compound; symmetry; system; method; remark; result
tetragonal CuBSe2 (101)/cubic Si (110) heterostructure, fit 2; -; -; r2SCAN+rVV10 with HSE06 band edges; -; "valence band offset Ev(film) − Ev(substrate) -0.110 eV; conduction band offset Ec(film) − Ec(substrate) 1.12 eV"
Ti-Al compound TiAl3; #47; in the unit cell of NiAl3; SCAN; -; "DOS near EF (about ±0.2 eV) 0.402 states/eV per atom; Fermi-surface average of vF 4.011 10⁵ m/s"
NaBaSF; #129; -; r²SCAN; -; "lowest zone-center optical phonon frequency (negative if imaginary) 71.58 cm⁻¹; average high-frequency dielectric constant 3.445; long-wavelength index of refraction (isotropic average) 1.856; ne − no -0.065"
Ge3N4; P31c; at 600 K; r²SCAN; -; "κL 20 W/m·K; lattice thermal conductivity without isotope scattering 21 W/m·K; polycrystalline lattice thermal conductivity (100 nm grain size) 9.6 W/m·K; lattice thermal diffusivity αL 6.9 mm²/s; heat capacity at constant volume (Cv) 2.92 MJ/(m³ K); heat-capacity-weighted anharmonic phonon linewidth as a percentage of frequency 0.54"
CaZr2TeO8; #65; V_{Zr}, growth conditions most conducive to defect formation; r2SCAN with HSE06 band edges; -; defect formation energy E^f for a mid-gap Fermi level 5.32 eV
rhodium palladium copper antimonide (RhPdCuSb); #216; -; r²SCAN; elastically unstable; theoretical density 10.8 g/cc
NaLuS2; R-3m; S vacancy, in the growth that favours it most; r2SCAN with HSE06 band edges; further charges may be stable; "E_form at the VBM (q = +2) -3.55 eV; E_form at the VBM (q = +1) -1.74 eV; E_form at the VBM (q = 0) 0.87 eV"
W-Nb-Co compound WNb2Co; #166; -; PBEsol+DMFT; -; "max. long-lived d moment (PM state) 0.513 μB; maximum instantaneous local moment of a d shell 1.735 μB; quasiparticle mass enhancement 1.424"